Simulation summary

- trigonal BaKSb (P31m), neutral Ba-site vacancy (V_Ba), 27-atom supercell, referenced to the pure elements: r2SCAN energy of formation 3.12 eV
- Pd9AgZn2 (P4/mmm): r2SCAN CIE 1976 lightness 84, a* 1, yellowness (b*) 1, C* (CIELAB color) 2
- tetragonal BeCu2SiSe4 (I-42m), Li substitutional on Be (Li_Be), at the defect's most favorable μ limit: r²SCAN with HSE06 band edges formation energy at the VBM for charge state 0 0.38 eV, formation energy at the VBM for charge state -1 0.46 eV
- tetragonal GaHfAu2 (I4/mmm): r2SCAN C_abs/V of a small sphere in water (400–700 nm) 15 μm²/μm³, C_abs/V of a small sphere in water (700–1350 nm) 4.2 μm²/μm³
- trigonal Zn6PdZr2 (P-3m1): r2SCAN distance between the nearest palladium and zinc atoms 2.49 Å, distance between the nearest zirconium and zinc atoms 2.93 Å
- rhombohedral Al3NiTi2 (R-3m): r²SCAN+rVV10 mean atomic volume 14.6 Å3/atom
- Ga0.625In0.375As/Ga0.5In0.5As heterojunction on Ga0.625In0.375As(001): HSE06+SOC conduction band offset of Ga0.5In0.5As with respect to Ga0.625In0.375As -0.00256 eV, valence band offset of Ga0.625In0.375As with respect to Ga0.5In0.5As -0.0323 eV, calculated band gap Eg of Ga0.625In0.375As 0.743 eV, calculated band gap Eg of Ga0.5In0.5As 0.708 eV
- BaPtRuO6 (P312), at 300 K: r2SCAN frequency at 50% cumulative lattice thermal conductivity 61 cm-1, frequency at 90% cumulative lattice thermal conductivity 161 cm-1